PET-OMat-S (machine-learned potential) run on Rb2SeBr6 (Fm-3m) finished: cell volume V = 1291 Å³, number of formula units Z = 4
DFT (PBEsol) run on AlNbO₄ (P4̄m2) finished: cell volume V (Z = 1) = 58.51 Å³
DFT (PBEsol) run on Ba₄ScSnSb₂O₁₂ (R3̄m) finished: cell volume V (hexagonal axes, 60 atoms) = 849.6 Å³, volume per atom = 14.16 Å³
DFT (PBEsol) run on LiSbSe₂ (P3m1) finished: cell volume V (Z = 1) = 112.1 Å³, volume per atom = 28.03 Å³
HSE06 hybrid DFT run on Sr₃Ga₂O₆ (I4/mmm) finished: cell volume V (22 atoms) = 298.8 Å³, volume per atom = 13.58 Å³
HSE06 hybrid DFT run on AlGeTe3 (R-3) finished: cell volume V (hexagonal axes, Z = 6) = 957.9 Å³
EAM (force field) run on Fe₈PtNi₃ (P3̄m1) finished: cell volume V = 140.1 Å³, number of formula units Z = 1
DFT-LDA run on Sc3HfAl2C2 (P3m1) finished: cell volume V (8 atoms) = 131.8 Å³, volume per atom = 16.48 Å³